Simulation summary

IrHBr4 (C2/c)
functional: r²SCAN+rVV10
electron mass within layers: 1.1 m_e
electron density of states mass: 3.6 m_e
effective density of conduction states at 300 K: 1.7e+20 per cm³
distance to the next conduction band: 0.04 eV
hole mass: 3.8 m_e
hole mass within layers: 2.8 m_e

C4H14Cl2NO8Sm (P2_1)
functional: r²SCAN+rVV10
electron mass within layers: 2.1 m_e
electron density of states mass: 2.5 m_e
effective density of conduction states at 300 K: 9.9e+19 per cm³
distance to the next conduction band: 0.21 eV
hole mass: 9.1 m_e
hole mass within layers: 6.7 m_e

GdDySe2I2 (Pmm2)
functional: r²SCAN+rVV10
electron mass within layers: 3.5 m_e
electron density of states mass: 6.9 m_e
effective density of conduction states at 300 K: 4.6e+20 per cm³
distance to the next conduction band of its spin: 0.00 eV
hole mass: 0.92 m_e
hole mass within layers: 0.90 m_e

In2VCl5 (Imm2)
functional: r²SCAN+U+rVV10
electron mass within layers: 12 m_e
electron density of states mass: 8.3 m_e
effective density of conduction states at 300 K: 6e+20 per cm³
distance to the next conduction band of its spin: 0.58 eV
distance to the conduction bottom of the other spin: 1.18 eV
hole mass: 1.1 m_e